Simulation summary

Compound & Space group & Functional & Result \\
\hline
Ca$_{2}$CePuN$_{4}$ & P2/m & r²SCAN & volume of the conventional unit cell (8 atoms) 123.1 Å³; volume per atom 15.39 Å³ \\
LaFeC & Fmmm & r²SCAN+rVV10 & conventional cell volume (Z = 8) 403.0 Å³ \\
tetragonal BTO & - & GGA-PBE & unit cell volume (5 atoms) 67.34 Å³ \\
HfCo3 & Cmcm & r²SCAN & cell volume 207.2 Å³; number of formula units Z 4 \\
Y$_{3}$In$_{3}$SeS$_{5}$ & Cm & GGA-PBEsol & unit cell volume 602.3 Å³; number of formula units Z 2 \\
Cs$_{4}$GaVCl$_{12}$ & R$\bar{3}$m & SevenNet-0 (machine-learned potential) & volume of the unit cell (hexagonal axes) 1762 Å³; number of formula units Z 3 \\
BiAlO3 & R-3c & MACE-MPA-0+D3(BJ) (machine-learned potential) & volume of the unit cell (hexagonal axes) 328.0 Å³; number of formula units Z 6 \\
FeIr$_{6}$Pd & P4/mmm & GGA-PBE & cell volume (8 atoms) 114.2 Å³ \\
ZnIBr3 & Fddd & r²SCAN+rVV10 & unit cell volume (80 atoms) 2702 Å³; volume per atom 33.78 Å³ \\
half-Heusler YNiBi & F-43m & r²SCAN & volume of the conventional unit cell (12 atoms) 268.3 Å³ \\
RbLiSnO2 & C2/m & rev-vdW-DF2 & unit-cell volume (20 atoms) 377.8 Å³; volume per atom 18.89 Å³ \\
Ga$_{3}$N$_{2}$P & C2 & PET-MAD-S 1.6 (machine-learned potential) & unit cell volume (24 atoms) 333.5 Å³ \\